First-principles data

Calculations on Al3 B1 Sr1 (space group P4mm) with DFT-r2SCAN yield a cell volume of 1169 Å³ and a number of atoms in the cell of 60. With PET-OMat-S (machine-learned potential), we obtain for Ge3 Nb2 Zr2 (space group C2/m) a cell volume (14 atoms) of 261.5 Å³.